According to r2SCAN+rVV10, CsGdHgSe₃ (Cmcm) (evaluated at temperature T = 300 K) has a lattice thermal conductivity within one 100 nm grain (a) of 1.1 W/(m K), a lattice thermal conductivity within one 100 nm grain (b) of 0.37 W/(m K) and a lattice thermal conductivity within one 100 nm grain (c) of 0.91 W/(m K).
At the r2SCAN+rVV10 level, CrHf₃Se₈ (R-3m) (evaluated at temperature T = 600 K) (remark: metallic, and in good metals electrons carry most of the heat; the lattice part leaves out scattering by electrons, so may be too high) shows a lattice thermal conductivity within one 100 nm grain (a) of 2.4 W/(m K), a lattice thermal conductivity within one 100 nm grain (b) of 2.4 W/(m K) and a lattice thermal conductivity within one 100 nm grain (c) of 0.51 W/(m K).
At the r²SCAN level, CaSc2O4 (Cmcm) (at 600 K) shows a lattice thermal conductivity within one 100 nm grain (a) of 5.8 W/(m K), a lattice thermal conductivity within one 100 nm grain (b) of 4.1 W/(m K) and a lattice thermal conductivity within one 100 nm grain (c) of 3.4 W/(m K).
According to r²SCAN, BaIn₂O₄ (Pnma) (evaluated at temperature T = 600 K) has a lattice thermal conductivity within one 100 nm grain (a) of 2.1 W/(m K), a lattice thermal conductivity within one 100 nm grain (b) of 3.9 W/(m K) and a lattice thermal conductivity within one 100 nm grain (c) of 1.8 W/(m K).
According to r2SCAN+U, MgNi2AsO6 (P1) (at 600 K) has a lattice thermal conductivity within one 100 nm grain (a) of 5.3 W/(m K), a lattice thermal conductivity within one 100 nm grain (b) of 5.5 W/(m K) and a lattice thermal conductivity within one 100 nm grain (c) of 4.9 W/(m K).
According to r2SCAN+rVV10, Sr₅CaSe₆ (C2/m) (evaluated at temperature T = 300 K) has a lattice thermal conductivity within one 100 nm grain (a) of 5.8 W/(m K), a lattice thermal conductivity within one 100 nm grain (b) of 5.2 W/(m K) and a lattice thermal conductivity within one 100 nm grain (c) of 5.8 W/(m K).
At the r²SCAN level, Ag₂Mg₂TeO₆ (C2/m) (evaluated at temperature T = 600 K) shows a lattice thermal conductivity within one 100 nm grain (a) of 3.5 W/(m K), a lattice thermal conductivity within one 100 nm grain (b) of 3.2 W/(m K) and a lattice thermal conductivity within one 100 nm grain (c) of 4.2 W/(m K).
According to r2SCAN+U, orthorhombic LaFeO₃ (evaluated at temperature T = 300 K) has a lattice thermal conductivity within one 100 nm grain (a) of 3.0 W/(m K), a lattice thermal conductivity within one 100 nm grain (b) of 3.2 W/(m K) and a lattice thermal conductivity within one 100 nm grain (c) of 3.4 W/(m K).
At the r2SCAN+rVV10 level, BaMnSbF (P4/nmm) (evaluated at temperature T = 300 K) shows a lattice thermal conductivity within one 100 nm grain (a) of 4.2 W/(m K), a lattice thermal conductivity within one 100 nm grain (b) of 4.2 W/(m K) and a lattice thermal conductivity within one 100 nm grain (c) of 3.1 W/(m K).
At the r²SCAN level, YCrS3 (Pnma) (at 300 K) shows a lattice thermal conductivity within one 100 nm grain (a) of 2.7 W/(m K), a lattice thermal conductivity within one 100 nm grain (b) of 2.2 W/(m K) and a lattice thermal conductivity within one 100 nm grain (c) of 2.0 W/(m K).
According to r²SCAN, Ba₄RhSbO₈ (Cmmm) (evaluated at temperature T = 300 K) has a lattice thermal conductivity within one 100 nm grain (a) of 3.3 W/(m K), a lattice thermal conductivity within one 100 nm grain (b) of 1.9 W/(m K) and a lattice thermal conductivity within one 100 nm grain (c) of 3.1 W/(m K).
At the r2SCAN+rVV10 level, ThOTe (P4/nmm) (evaluated at temperature T = 300 K) shows a lattice thermal conductivity within one 100 nm grain (a) of 5.0 W/(m K), a lattice thermal conductivity within one 100 nm grain (b) of 5.0 W/(m K) and a lattice thermal conductivity within one 100 nm grain (c) of 1.8 W/(m K).
At the r2SCAN+rVV10 level, PaOI2 (R3m) (at 300 K) shows a lattice thermal conductivity within one 100 nm grain (a) of 6.6 W/(m K), a lattice thermal conductivity within one 100 nm grain (b) of 6.6 W/(m K) and a lattice thermal conductivity within one 100 nm grain (c) of 0.57 W/(m K).
According to r2SCAN+U, ZnMnTi(PO₄)₃ (Cc) (evaluated at temperature T = 300 K) has a lattice thermal conductivity within one 100 nm grain (a) of 1.1 W/(m K), a lattice thermal conductivity within one 100 nm grain (b) of 1.3 W/(m K) and a lattice thermal conductivity within one 100 nm grain (c) of 0.99 W/(m K).
At the r2SCAN+rVV10 level, RbLuS₂ (R-3m) (evaluated at temperature T = 600 K) shows a lattice thermal conductivity within one 100 nm grain (a) of 2.2 W/(m K), a lattice thermal conductivity within one 100 nm grain (b) of 2.2 W/(m K) and a lattice thermal conductivity within one 100 nm grain (c) of 1.2 W/(m K).
According to r²SCAN, AlCr₃VS₈ (R3m) (evaluated at temperature T = 300 K) has a lattice thermal conductivity within one 100 nm grain (a) of 4.3 W/(m K), a lattice thermal conductivity within one 100 nm grain (b) of 4.3 W/(m K) and a lattice thermal conductivity within one 100 nm grain (c) of 4.1 W/(m K).